Computed values

Crystal, Symmetry, Theory, Ratio of the best direction's lattice thermal conductivity to the worst's at 600 K by the Boltzmann equation in HSE06, Lattice thermal conductivity in its worst direction at 600 K by the Boltzmann equation in HSE06 [W/(m K)], "Mean width of the phonons, as a share of their frequency, at 600 K by the Boltzmann equation in HSE06 [%]", Mean lattice thermal conductivity in HSE06 at 600 K [W/(m K)]
Ca5SrO6, C2/m, Boltzmann equation in the hybrid HSE06, 1.22, 3.64, 5.06, 4.05